Computed values

We ran r2SCAN on orthorhombic Al3Ga2Zn3 (Cmcm, orthorhombic) and found that its ΔE_hull is 100 meV per atom, its cohesive energy is 2.51 eV/atom, its DOS(E_F) is 0.32 per eV per atom, its band value of the electronic specific heat coefficient is 6.08 mJ/(mol K²) and its ρ_calc is 5.16 g/cm³.